Simulation summary

Task: estimate the evGW0@r2SCAN result for Ba2CPNI2 [Cm].
Answer: median energy of the optical transitions 8.422 eV